Calculated properties

DFT (r2SCAN) gives orthorhombic CuS₂ [Pnnm] a phonon-limited resistivity at 300 K of 21.3 μΩ cm.
DFT-PBEsol gives ErPtBi [F-43m] (+2% biaxial strain in the (001) plane) a volume of 25.1 Å³ per atom.
r²SCAN+U predicts that double perovskite Ba2MnMoO6 [Fm-3m] has an electrons per atom (filled shells, Ba 5p) of 5.9, a band centre from the valence band top (filled shells, Ba 5p) of -11.58 eV, an electrons per atom (filled shells, Mn 3d) of 5.2, a band centre from the valence band top (filled shells, Mn 3d) of -2.26 eV, an electrons per atom (filled shells, Mo 4d) of 3.3 and a band centre from the valence band top (filled shells, Mo 4d) of -5.10 eV.
PET-OMAD-S (machine-learned potential) predicts that cubic Al₃Ca [Fm3̄m] has a lowest optical phonon at the zone centre (negative if imaginary) of 188.2 cm⁻¹.
r²SCAN+D3(BJ) predicts that monoclinic HI₃ [P2₁/m] (remark: doubtful) has an electron effective mass of 0.78 electron masses.
r²SCAN+rVV10 with HSE06 band edges predicts that O on I's site in Rb3Tl2I5 [C2/m] (site 2c at 0 0 0.5) has a unpaired electrons (charge +1) of 0.00, a unpaired electrons (charge 0) of 1 and a unpaired electrons (charge -1) of 0.00.
RPA@r²SCAN predicts that trigonal Al₃InN₃Sb [P3m1] (remark: doubtful: it includes the strain energy of another functional's geometry) has a formation energy of -1.02 eV per atom.
DFT (r2SCAN) predicts that monoclinic RuNaK₂F₆ [P2₁/c] has a mean phonon frequency (K) of 111 cm-1, a mean phonon frequency (Na) of 238 cm-1, a mean phonon frequency (Ru) of 250 cm-1 and a mean phonon frequency (F) of 270 cm-1.
DFT (r2SCAN) predicts that double perovskite NdSr₂SbO₆ has an electrons per atom (filled shells, O 2p) of 5.1 and a band centre from the valence band top (filled shells, O 2p) of -1.46 eV.
DFT (r2SCAN) predicts that BaZn2Al5 [Immm] (remark: metallic, and in good metals electrons carry most of the heat) has a bulk over shear modulus of 1.45, a longitudinal sound speed of 5.37 km/s, a transverse sound speed of 3.22 km/s, a mean sound speed of 3.56 km/s, a Debye temperature of 391 K and a minimum lattice thermal conductivity of 0.89 W/(m K).
DFT (r2SCAN) gives monoclinic HgCu₂SiTe₂S₂ [C2] (temperature: 600, carriers: electrons, doping: 19) a mobility of electrons at 600 K by AMSET along the second-best axis of 169 cm²/(V s), a share of polar phonons in the pure crystal's scattering of electrons at 600 K of 93 %, a rate at which polar phonons scatter electrons in the pure crystal at 600 K of 58.0 per ps, a mobility with 10¹⁹ electrons per cm³ at 600 K by AMSET of 105 cm²/(V s), a conductivity with 10¹⁹ electrons per cm³ at 600 K by AMSET of 168 S/cm and a ratio of the best axis's peak power factor with electrons at 600 K by AMSET to the worst axis's at that doping of 2.1.
DFT (r2SCAN) gives orthorhombic HfSrO₃ [Cmcm] a percent change of axes for 1 percent of volume (a) of 0.38, a percent change of axes for 1 percent of volume (b) of 0.29 and a percent change of axes for 1 percent of volume (c) of 0.34.
revPBE gives chalcopyrite GaCuS₂ a highest phonon at Γ with LO-TO splitting of 357 cm⁻¹.
hybrid DFT (HSE06) predicts that monoclinic PaLiCs₂Se₄ [P2/m] has a calculated least direct gap of 2.24 eV, a calculated band gap with spin-orbit coupling of 2.05 eV and a calculated least direct gap with spin-orbit coupling of 2.05 eV.
DFT (r2SCAN) gives orthorhombic CoZrSi [Pnma] a calculated band gap of 0.00 eV.
DFT (r2SCAN) predicts that V2TcCo3Si2 [Pn-3m] has a shear modulus of 111 GPa and a Young's modulus of 289 GPa.
DFT (r2SCAN) predicts that ZnBe2Te3 [Cc] has a largest longitudinal e of 0.21 C/m², a largest longitudinal d of 2.4 pC/N, a largest shear d of 4.0 pC/N, a size of hydrostatic d of 0.1 pC/N, a largest longitudinal g of 29.1 mV m/N and a largest thickness coupling k2 of 0.5 %.
DFT (r2SCAN) gives tetragonal GaCd₂Ir₅B₂ [P4/mbm] a density of 15.74 g/cm³, a cohesive energy of 5.55 eV/atom and a states at Fermi level of 0.243 per eV per atom.
DFT-PBEsol gives tetragonal ZrHfSi₂O₈ [I4̄] (-1.2% biaxial strain in the (001) plane) an energy relative to the unstrained cell of 4.475 meV/atom and a mean in-plane stress, positive in tension of -6.218 GPa.
r²SCAN+rVV10 gives trigonal Ga₂Mn₂Se₅ [P3̄m1] a formation energy of -0.79 eV per atom.
DFT (r2SCAN) predicts that CsLiI2 [P4/nmm] (-1.5% uniaxial strain along [001]) has a lattice constant a of 5.631 Å, a lattice constant c of 10.49 Å, a density of 3.930 g/cm³, a mean distance to the nearest neighbour of 3.036 Å, a shortest distance from Li to its first shell of neighbours of 2.694 Å and a longest distance from Li to its first shell of neighbours of 2.958 Å.
DFT (r2SCAN) gives rhombohedral ZnCo₄Si₃ [R3] a shear modulus of 122 GPa and a Young's modulus of 308 GPa.
hybrid DFT (HSE06) predicts that tetragonal Zn₃AuSr(100) [I4mm] (6.4 Å film) (remark: doubtful) has a density of states within about 0.2 eV of the Fermi level of 0.424 states/eV per atom.
DFT (r2SCAN) gives tetragonal Al₄Au₃TiLa₂ [P4̄m2] (remark: metallic, and in good metals electrons carry most of the heat) a bulk over shear modulus of 2.48, a longitudinal sound speed of 4.23 km/s, a transverse sound speed of 2.16 km/s, a mean sound speed of 2.42 km/s, a Debye temperature of 261 K and a minimum lattice thermal conductivity of 0.62 W/(m K).
r²SCAN with HSE06 band edges predicts that a Bi vacancy (V_Bi) in half-Heusler BiNiSc (in the growth that favours it most) has a formation energy with Fermi level in mid gap of 3.58 eV.
DFT (r2SCAN) gives tetragonal Al₈Mn₄Ca [I4/mmm] a states at the Fermi level of 0.44 per eV per atom.
DFT (r2SCAN) predicts that TiSiAs [P4/nmm] has a unscreened plasma energy of free electrons of 4.65 eV, a least unscreened plasma energy over polarisations of 2.41 eV, a lowest plasmon of 19.48 eV, a sunlight absorbed by an opaque piece of 49 %, a daylight through a 10 nm film of 19 % and a width of hyperbolic range of 0.00 eV.
r²SCAN+rVV10 predicts that the (11-2) surface of ThTe2I2 [C2/m] (ending in TeI over Th) has a surface energy of 0.23 J/m².
DFT (r2SCAN) predicts that the (111) surface of PdF2 [Pa-3] (ending in 3 F over F) has an empty surface states below conduction bottom of 0.65 eV and a tensile surface stress averaged over directions of 1.8 N/m.
r²SCAN+rVV10 predicts that BaAu2SiS4 [I222] (at 600 K) has a median free path (heat carriers) of 6.1 nm, a median speed (heat carriers) of 1.3 km/s and a median lifetime (heat carriers) of 5.3 ps.
WC gives cubic HfMg₄GeO₈ [F4̄3m] a volume of 10.9 Å³ per atom.
r²SCAN+U+rVV10 gives InSnVCl6 [P312] a calculated least direct gap of 0.56 eV and a calculated band gap with spin-orbit coupling of 0.52 eV.